| crystal | space group | theory | result |
|---|---|---|---|
| MgCrP2O7 | P2_1/c | r2SCAN+U shifted to the HSE06 gap | principal refractive index at 589 nm (axis inclined 52° to c) 1.62; n (λ = 589 nm, E at 32° to a) 1.63; refractive index for 589 nm light polarised parallel to the b-axis 1.65 |
| Tl2USe2S2 | Immm | r2SCAN shifted to the HSE06 gap+SOC | refractive index for 589 nm light polarised parallel to the a-axis 3.09; refractive index for 589 nm light polarised parallel to the b-axis 2.70; index of refraction along c at a wavelength of 589 nm 3.29 |